Crystal & Space group & System & experimental value & Functional & Remark & Result \\
\hline
BiGdO4 & No. 15 & at 600 K & - & r2SCAN & - & median phonon mean free path for heat conduction 11 nm; median group velocity of heat-carrying phonons 2.4 km/s; median τ of heat-carrying phonons 3.8 ps \\
KNa2P & R3m & - & - & OFR2 & - & E_form -0.32 eV atom⁻¹ \\
In4As3S & I-42m & - & - & r²SCAN+rVV10 & - & modulus of rigidity 12.1 GPa; modulus of elasticity 33.8 GPa; Poisson's coefficient ν 0.39; mass density 5.19 g/cc; bulk modulus B 53.0 GPa; universal anisotropy factor AU 0.07 \\
Ir5Pt3 & No. 123 & at 5 GPa & - & PET-MAD-S 1.6 (machine-learned potential) & - & volume 14.4 Å³ per atom \\
Bi(0001) on top of matlockite-type LaOCl(001) & - & - & - & r²SCAN+rVV10 & this method failed a lab check: a work of adhesion's change between two substrates & interface separation energy 0.270 J m⁻²; work of adhesion (capped at twice the metal surface energy) 0.273 J m⁻²; contact angle (CA) 97.0 ° \\
InIr4Sn6 & No. 121 & - & - & r2SCAN & - & resistivity × MFP, worst axis 76.5 ×10⁻¹⁶ Ω m² \\
Pd6ZnAs2 & C2/m & - & - & r2SCAN & - & resistivity × MFP, worst axis 16.9 ×10⁻¹⁶ Ω m² \\
Au2CuPd2 & No. 12 & - & - & r2SCAN & - & resistivity × MFP, worst axis 14.5 ×10⁻¹⁶ Ω m² \\
Mn6N2NiPd & No. 123 & - & - & r2SCAN & - & bare Drude plasma energy 3.03 eV; smallest eigenvalue of the unscreened plasma frequency tensor 2.36 eV; lowest plasmon energy 11.30 eV; solar-weighted absorptance of an optically thick sample 48 %; luminous transmittance of a 10 nm thick film 27 %; spectral width of the hyperbolic regime 0.00 eV \\
Hg4SiGe3 & R3m & - & - & MS0 & - & volume 26.0 Å³ per atom \\
Mg0.25Zn0.75Se & P63mc & random alloy & - & r²SCAN+rVV10 & - & mixing enthalpy 10.7 meV per atom; regular solution parameter Ω 0.114 eV per shared site; mass density 4.77 g/cc; (V − V_Vegard)/V_Vegard 0.0 % \\
F6TlU & No. 148 & - & - & revM06 & doubtful: the k-points may have missed a band edge, or a crossing of bands & theoretical Eg 6.59 eV \\
CGaZr2(10-14) surface & No. 166 & Zr termination above GaC & - & r2SCAN & - & isotropic part of the surface stress tensor (positive for tension) 2.0 N/m \\
dehydroxylated pyrophyllite (Al2O11Si4) & - & F incorporated on the O sublattice (FO), site 1a at 0 0 0 & - & HSE06 & - & (+1/-1) level relative to the valence band maximum 4.90 eV; (+1/-1) level's depth below the conduction band minimum 1.21 eV \\
CdCl3K & No. 62 & - & - & r²SCAN+rVV10 & - & bulk/shear modulus ratio 2.09; longitudinal speed of sound 3.62 km/s; vt 1.96 km/s; mean sound velocity vm 2.19 km/s; T_Debye 222 K; minimum lattice thermal conductivity 0.49 W/m-K \\
La2ZnPtO6 & P21/c & at 600 K & - & r2SCAN & - & median phonon mean free path for heat conduction 14 nm; median group velocity of heat-carrying phonons 2.5 km/s; median τ of heat-carrying phonons 5.5 ps \\
HfRu3Zr2 & No. 123 & - & - & MACE-MPA-0 (machine-learned potential) & - & min. optical phonon freq. at Γ (imag. as negative) 73.35 cm⁻¹ \\
Na2Cu2PuTe4 & C2/m & - & - & r²SCAN+rVV10 & - & theoretical Eg 0.00 eV \\
CsFH2Sr & No. 123 & at 1.5 GPa & - & r²SCAN+D3(BJ)-ATM & - & static dielectric constant κ 12.5 \\
BaB2S4 & P21/c & - & - & r2SCAN & - & E_hull 12 meV per atom; cohesion energy 4.89 eV atom⁻¹; mass density 3.35 g/cc \\
Ba2IrRhZn6 & No. 166 & - & - & r2SCAN & - & small-sphere absorption in water over the 400–700 nm range 19 μm²/μm³; small-sphere absorption in water over the 700–1350 nm range 9.8 μm²/μm³ \\
Ir9NiTi2 & No. 123 & - & - & r2SCAN & - & lightness (L*) 84; redness (a*) -2; b* -1; C* (CIELAB color) 2 \\
MnSe2Zn & No. 160 & - & Zn0.5Mn0.5Se (alloy): bulk modulus 55 GPa (ultrasonic); Zn0.5Mn0.5Se (alloy, wurtzite, P63mc): density 4.7869 g/cm³ (X-ray density, X-ray diffraction) & r2SCAN & - & modulus of rigidity 21.1 GPa; modulus of elasticity 56.4 GPa; Poisson's coefficient ν 0.34; mass density 4.84 g/cc; bulk modulus B 57.8 GPa; universal anisotropy factor AU 0.79 \\
NbSbSn & No. 70 & - & - & r2SCAN & - & DOS at EF 0.37 per eV per atom \\
Cu2MoO12Sr4W & No. 83 & - & - & r²SCAN+U & - & E_hull 25 meV per atom; mass density 6.36 g/cc \\
LiBaMnO3 & Cmcm & at 300 K & - & r²SCAN+U & - & wavenumber below which modes carry 50% of the heat in a polycrystal with 100 nm grains 95 cm⁻¹; wavenumber below which modes carry 90% of the heat in a polycrystal with 100 nm grains 383 cm⁻¹ \\
SiGe7 & P-4m2 & +3% uniaxial strain along [001], other dimensions held & - & M06 & - & theoretical minimum direct energy gap 0.911 eV \\
At5Cs2Li3 & No. 12 & +3.6% biaxial strain in the (100) plane & - & PET-MAD-S 1.6 (machine-learned potential) & - & volume 45.7 Å³ per atom \\
As2Mg2Zn & No. 72 & +1.5% uniaxial strain along [001] & - & HSE06 & - & theoretical Eg 0.17 eV \\
SrMgH4 & Cmc21 & - & - & r2SCAN & - & high-frequency dielectric constant ε∞ 3.80; ionic permittivity 8.44; refr. index 1.95; optical anisotropy Δn 0.020; reflectance R (hν < Eg) 0.104; electronic polarizability 8.57 Å³ per formula unit \\
Fe2O12Se3 & No. 148 & - & - & r²SCAN+U & - & K0 47 GPa \\
GdSi contact to Si(100), with interfacial Pd & - & - & - & r2SCAN & - & interface energy per unit area 0.56 J m⁻² \\